- cubic CoNi7 intermetallic [#225]: MACE-MPA-0 (machine-learned potential) volume of the unit cell (Z = 4) 349.9 Å³
- orthorhombic MnFeCoNi5 intermetallic [#25]: PET-OMat-S (machine-learned potential) unit cell volume 89.07 Å³, number of atoms in the cell 8, volume per atom 11.13 Å³